Heusler GaNi₂Ti was studied in PBEsol+DMFT, where its electronic heat capacity coefficient equals 10.452 mJ/(mol K²).

A (10-10) slab of Co₂Sc (P6₃/mmc) (8.2 Å thick film) was studied in PBEsol+DMFT, where its electronic heat capacity coefficient equals 37.17 mJ/(mol K²).